Within DFT (r2SCAN), monoclinic Rb₂CrSe₃ (C2/c) is found to have a frozen-geometry energy gain of ferromagnetic over antiparallel order of 1.8 meV per magnetic atom, a Δ(E_AFM − E_FM) per +1% volumetric strain of -0.03 meV per magnetic atom, a ratio of local moment magnitudes in the ferromagnetic state to those in the antiferromagnetic state of 1.00 and a (V_↑↑ − V_↑↓)/V_↑↓ of -0.01 %.